Calculated properties

* trigonal Ti3Pt3ZnSb2 (P3m1, no. 156): r2SCAN unit cell volume 172.7 Å³, number of atoms in the cell 9
* NbSi2 (Cmcm): r²SCAN-L unit cell volume (Z = 4) 181.3 Å³
* tetragonal Mg2HfIr2Ag (P4/mmm, no. 123): r2SCAN unit cell volume (6 atoms) 100.3 Å³
* trigonal Co2SnGe2 (P-3m1, no. 164): LDA volume of the unit cell 73.18 Å³, number of formula units Z 1
* cubic TaPtAl (F-43m, no. 216): PET-OMat-S (machine-learned potential) conventional cell volume (12 atoms) 223.0 Å³
* V4Mn4Co (I4/mmm): r2SCAN (remark: doubtful) unit cell volume (Z = 2) 234.2 Å³
* monoclinic Hf2N3H2 (C2/m, no. 12): r²SCAN+D4 unit cell volume 137.2 Å³, number of formula units Z 2, volume per atom 9.800 Å³
* orthorhombic MoSi3 (Fddd, no. 70): r2SCAN conventional cell volume (Z = 16) 937.0 Å³
* cubic niobium-three-tin: r2SCAN unit cell volume 149.3 Å³, number of formula units Z 2
* KWO3 (Pm-3m): LDA unit cell volume (Z = 1) 59.21 Å³
* monoclinic TlCo3O6 (C2/m, no. 12): r2SCAN cell volume 226.6 Å³, number of atoms in the cell 20
* monoclinic Cu2Ta4O11 (C2/c, no. 15): HSE06 unit-cell volume 832.3 Å³, number of formula units Z 4
* Si2GeSn (Fmm2): r2SCAN unit-cell volume 406.3 Å³, number of atoms in the cell 16, volume per atom 25.39 Å³
* Zr2TiPd (P4/mmm): r2SCAN unit cell volume 77.40 Å³, number of atoms in the cell 4
* orthorhombic Na3VO4 (trisodium orthovanadate) (Pmn21, no. 31): r²SCAN+rVV10 unit cell volume (Z = 2) 231.8 Å³, volume per atom 14.49 Å³
* monoclinic Cu2In2STeSe2 (C2, no. 5): MS1 volume of the conventional unit cell 400.6 Å³, number of atoms in the cell 16